crystal	symmetry	theory	result	observed
NpRb₂Cl₆	Fm-3m	r2SCAN+U	energy above hull 6 meV/atom; density 3.61 g/cm³	-
ordered Ba₀.₅Ca₀.₅HgF₄	I-4m2	r2SCAN	energy above hull 41 meV/atom; cohesive energy 3.88 eV/atom; density 6.60 g/cm³; formation energy with spin-orbit coupling -2.864 eV/atom	-
NpCrTl₂O₈	Cmmm	r2SCAN	energy above hull 130 meV/atom; cohesive energy 4.67 eV/atom; density 8.68 g/cm³; formation energy with spin-orbit coupling -1.781 eV/atom	-
Rb₈OBr₃Cl₃	R-3m	r2SCAN+rVV10	energy above hull 27 meV/atom; cohesive energy 3.11 eV/atom; density 2.97 g/cm³	-
CrTl₃Se₃	P2₁/m	r2SCAN+rVV10	energy above hull 18 meV/atom; cohesive energy 3.28 eV/atom; density 8.07 g/cm³; formation energy with spin-orbit coupling -0.530 eV/atom	-
AlN₂H₆Br₃	C2/m	r2SCAN+rVV10	energy above hull 15 meV/atom; cohesive energy 3.45 eV/atom; density 3.01 g/cm³	-
VICl	C2/m	r2SCAN+U+rVV10	energy above hull 33 meV/atom; density 4.17 g/cm³; formation energy with spin-orbit coupling -1.156 eV/atom	-
NaMg2In2Cl7	C2/m	r2SCAN+rVV10	energy above hull 80 meV/atom; cohesive energy 3.34 eV/atom; density 2.97 g/cm³	-
IrK₂Br₄F₂	C2/m	r2SCAN+rVV10	energy above hull 26 meV/atom; cohesive energy 3.42 eV/atom; density 4.54 g/cm³; formation energy with spin-orbit coupling -1.531 eV/atom	-
K3CaPu2O6	C2/m	r2SCAN	energy above hull 0.0 meV/atom; cohesive energy 5.09 eV/atom; density 6.15 g/cm³; formation energy with spin-orbit coupling -2.751 eV/atom	-
UTl₂Br₅Cl	I4mm	r2SCAN+rVV10	energy above hull 64 meV/atom; cohesive energy 3.52 eV/atom; density 5.98 g/cm³; formation energy with spin-orbit coupling -1.355 eV/atom	-
C₄H₉Li₂MoNO₉	C2/m	r2SCAN+U+rVV10	energy above hull 104 meV/atom; density 2.34 g/cm³	-
Cu₂SrGeS₄	I-42m	r2SCAN	energy above hull 48 meV/atom; cohesive energy 4.06 eV/atom; density 4.23 g/cm³	Cu2SrGeS4 (trigonal): density = 4.12 g/cm³ (from lattice parameters, X-ray)
EuIrTlH6	F-43m	r2SCAN	energy above hull 26 meV/atom; cohesive energy 3.21 eV/atom; density 7.92 g/cm³; formation energy with spin-orbit coupling -0.371 eV/atom	-
CuY₂FrS₄	Cmcm	r2SCAN	energy above hull 0.0 meV/atom; density 4.97 g/cm³; formation energy with spin-orbit coupling -1.867 eV/atom	-
C₈H₁₇NO₂	P2₁	r2SCAN+rVV10	energy above hull 71 meV/atom; cohesive energy 4.32 eV/atom; density 1.27 g/cm³	-
Na2LiAsBr6	R3	r2SCAN+rVV10	energy above hull 37 meV/atom; cohesive energy 2.81 eV/atom; density 3.60 g/cm³	-
In₄BaI₆	Cm	r2SCAN+rVV10	energy above hull 68 meV/atom; cohesive energy 2.84 eV/atom; density 4.92 g/cm³; formation energy with spin-orbit coupling -0.867 eV/atom	-
KAgN₄O₁₂	P2₁/c	r2SCAN	energy above hull 0.0 meV/atom; cohesive energy 3.63 eV/atom; density 2.53 g/cm³	-
PaCu₂K₂S₄	C2/m	r2SCAN	energy above hull 29 meV/atom; cohesive energy 4.41 eV/atom; density 4.68 g/cm³; formation energy with spin-orbit coupling -1.331 eV/atom	-
C₅H₈O₅Zn	P2₁/c	r2SCAN+rVV10	energy above hull 95 meV/atom; cohesive energy 4.60 eV/atom; density 2.14 g/cm³	-
HgLi₂GeO₄	I-42m	r2SCAN	energy above hull 20 meV/atom; cohesive energy 4.04 eV/atom; density 6.20 g/cm³; formation energy with spin-orbit coupling -1.679 eV/atom	-
WMg₂CuO₆	P2₁/c	r2SCAN	energy above hull 90 meV/atom; cohesive energy 5.48 eV/atom; density 6.16 g/cm³; formation energy with spin-orbit coupling -2.246 eV/atom	-
Ca2AsP	R3m	r2SCAN+rVV10	energy above hull 87 meV/atom; cohesive energy 3.96 eV/atom; density 3.06 g/cm³	-